Q: What does r²SCAN+D3(BJ) give for SiS2-type beryllium iodide?
A: The unit cell volume (12 atoms) is 413.3 Å³.

Task: estimate the PET-OMAD-S+D3(BJ) (machine-learned potential) result for H$_{3}$CdSI$_{3}$ [P1].
Answer: unit-cell volume 205.9 Å³ and number of atoms in the cell 8

Q: What does r²SCANh give for Ca$_{2}$Ge$_{3}$O$_{8}$ [R$\bar{3}$m]?
A: The cell volume (hexagonal axes, Z = 3) is 451.2 Å³.

Q: What does r²SCAN+U+rVV10 give for MnBr$_{3}$ (manganese tribromide) [R3]?
A: The conventional cell volume (hexagonal axes, 24 atoms) is 658.3 Å³.

Task: estimate the MACE-MPA-0 (machine-learned potential) result for brunogeierite (GeFe$_{2}$O$_{4}$).
Answer: unit-cell volume (Z = 8) 630.6 Å³

Q: What does r²SCAN+rVV10 give for Rb2UPuS4 [P2/m]?
A: The cell volume is 227.4 Å³ and the number of atoms in the cell is 8.

Task: estimate the DFT-r2SCAN result for NbNF$_{2}$ [Pmc2$_{1}$].
Answer: unit cell volume (8 atoms) 128.1 Å³ and volume per atom 16.01 Å³

Q: What does r²SCAN+SOC give for Zr$_{2}$CN [I4$_{1}$/amd]?
A: The conventional cell volume (Z = 4) is 201.0 Å³ and the volume per atom is 12.57 Å³.